formula; space group; system; method; 900 K Seebeck coefficient when doped to 1e+18 carriers per cubic centimeter [uV/K]; 900 K Seebeck coefficient when doped to 1e+19 carriers per cubic centimeter [uV/K]; 900 K Seebeck coefficient when doped to 1e+20 carriers per cubic centimeter [uV/K]; 900 K Seebeck coefficient when doped to 1e+21 carriers per cubic centimeter [uV/K]
monoclinic Ag₃SiP₇; P2₁/m; hole transport; HSE06+SOC; 513; 447; 256; 99